Simulation summary

AgLaNi in P-6m2 by vdW-DF -> unit cell volume (3 atoms) 70.67 Å³
K<sub>2</sub>Mn<sub>2</sub>O<sub>3</sub> in P2<sub>1</sub>/c by r²SCAN+U -> unit cell volume 223.2 Å³, number of formula units Z 2
Ag3Pt in Pm-3m by PBEsol -> volume of the conventional unit cell 64.45 Å³, number of atoms in the cell 4, volume per atom 16.11 Å³
CuNiSc<sub>2</sub> in P4/mmm by r²SCAN -> cell volume V 65.04 Å³, number of formula units Z 1